DFT results

MgZn2O3 (I4/mmm), -2.25% uniaxial strain along [001], other dimensions held by LDA -> average electron effective mass 0.26 m_0
gallium arsenide (GaAs) by PW91 -> calculated band gap Eg 0.42 eV [experimental value: band gap 1.4 eV (300 K)]
rubidium yttrium fluoride (Rb3YF6) (I4/m, #87) by r²SCAN -> theoretical density 3.67 g/cm³, formation energy ΔEcp relative to the most competing phases 24 meV atom⁻¹, cohesion energy 4.71 eV per atom
ytterbium palladium hydride (YbPdH3) (Pm-3m, #221) by r²SCAN -> magnetization M 0.00 μB/atom
magnesium zinc beryllium selenide (Mg2ZnBeSe4) (I-4, #82) by DD-r2SCANH with spin-orbit coupling -> Eg^dir − Eg (DD-r2SCANH) 0.00 eV
titanium tungsten carbide (TiWC2) (R-3m, #166) by r²SCAN -> cell volume per atom 10.2 A^3/atom
potassium telluride (K2Te3) (Pnma, #62) by r²SCAN -> optical dielectric constant 7.94, frequency of the softest optical mode at the Brillouin-zone center 27 cm-1, maximum phonon frequency ω_max at Γ (with NAC) 159 cm-1
cobalt beryllium boride (CoBeB2) (Pmc21, #26) by r²SCAN -> cell volume per atom 7.3 A^3/atom